Crystal & Space group & Case & Method & Result \\
\hline
V2Cs4O3S4 & No. 62 & - & r²SCAN+rVV10 & electron mass (along b) 3.3 m_e; electron mass (along a) 15 m_e \\
Ga2InBa2As4 & No. 12 & - & r²SCAN+rVV10 & plasma frequency 2.62 eV; rms Fermi velocity 5.30 ×10⁵ m/s; resistivity times mean free path 39.9 ×10⁻¹⁶ Ω m²; lowest plasma frequency 1.47 eV; highest plasma frequency 3.72 eV; resistivity times mean free path along best axis 21.1 ×10⁻¹⁶ Ω m² \\
Sc9Te2 & Cmc21 & (021) surface, ending in Sc over Sc and 3 Sc & r²SCAN & work function 3.25 eV \\
CaZnO2 & Pnma & - & r²SCAN & rms displacement at 298 K (Ca, a) 0.080 Å; rms displacement at 298 K (Ca, b) 0.071 Å; rms displacement at 298 K (Ca, c) 0.076 Å; rms displacement at 298 K (Zn, a) 0.097 Å; rms displacement at 298 K (Zn, b) 0.077 Å; rms displacement at 298 K (Zn, c) 0.082 Å \\